DFT results

DFT (r2SCAN) run on BaSr2O3 in Immm finished: ΔHf = -2.88 eV atom⁻¹
DFT (r2SCAN) run on double perovskite Ca2AlTaO6 finished: E above hull = 0.0 meV per atom, cohesive energy = 6.64 eV atom⁻¹, crystal density = 5.76 g/cm^3, DFT+SOC formation energy = -3.363 eV atom⁻¹
r2SCAN+rVV10 run on I-42m Cu2HgSiTe4(001) on a Pbam PbZrO3(001) substrate finished: work per unit area to separate the interface into two free surfaces = 0.770 J m-2, d_min (film–substrate) = 1.92 Å, potential step due to the interface dipole = 0.298 eV
PET-OMat-S (machine-learned potential) run on tetragonal Re1 Ta8 in #139 finished: V/N = 17.8 Å3/atom
DFT (r2SCAN) run on Si0.65Mg0.35O0.567N0.722 glass (remark: a learned potential made the glass) finished: low-frequency dielectric constant = 8.563
r2SCAN+rVV10 with HSE06 band edges run on Fm-3m BaO(100)/P2_1/c Ba3As14(010) interface finished: valence band discontinuity ΔEv (positive if higher in BaO) = -0.150 eV, conduction band discontinuity ΔEc (positive if higher in BaO) = 1.32 eV
PBEsol+DMFT run on TiSe2 in R3m finished: maximum dynamically screened moment of a d shell in the paramagnetic state = 0.073 Bohr magnetons, max. d-shell μ_inst = 1.471 Bohr magnetons, effective mass enhancement = 1.090
r2SCAN+rVV10 run on monoclinic K2 S6 U1 Y2 in #12 finished: b-axis hole mass mh,b = 37 mₑ
r2SCAN+U run on AuCrF6 in R-3 finished: modulus of rigidity (G) = 27.8 GPa, Young modulus = 69.7 GPa, Poisson's ratio (μ) = 0.25, crystal density = 6.02 g/cm^3, bulk modulus of elasticity = 45.4 GPa, elastic anisotropy (universal index) = 4.3
PET-OMAD-S (machine-learned potential) run on trigonal Be1 Ca1 H1 P1 in #156 finished: elastic modulus C44 = 58.00 GPa, VRH Poisson's ratio = 0.195, polycrystalline longitudinal sound velocity = 7.421 km s⁻¹, aggregate shear-wave velocity VS = 4.567 km s⁻¹, elastic-constant Debye temperature TD = 636.5 K
r2SCAN+U run on monoclinic Ca2 Cr1 O6 Sb1 in #11, at 600 K finished: median mean free path Λ of thermal energy carriers = 18 nm, median vg (heat carriers) = 3.9 km s⁻¹, median lifetime of the phonons responsible for heat conduction = 3.6 ps
DFT (r2SCAN) run on tetragonal Al2 K1 Rb1 Si2 in #99 finished: ΔHf = -0.13 eV atom⁻¹
DFT (r2SCAN) run on tetragonal Ag3 Hf4 Ru1 in #123 finished: crystal density = 12.60 g/cm^3, ⟨dNN⟩ = 2.888 Å, lattice parameter a = 3.186 Å, unit-cell edge length c = 14.79 Å, first-shell ⟨d⟩ at the Hf site = 3.078 Å
DFT (r2SCAN) run on Fe8Al2Si in C2/m, neutral Al vacancy, Al-rich finished: unrelaxed defect formation energy = 2.97 eV, change in total magnetic moment = 1.4 Bohr magnetons
r2SCAN+rVV10 run on triclinic C16H20Cl2NiO10 in #2 finished: opposite-spin valence band edge below the VBM = 0.00 eV, spin splitting between the conduction band edges = 0.15 eV
r2SCAN + SOC run on orthorhombic La3 S6 Sb1 in #36 finished: spin-orbit-induced spin splitting in the valence band = 0.00 meV, conduction band spin-splitting energy = 0.00 meV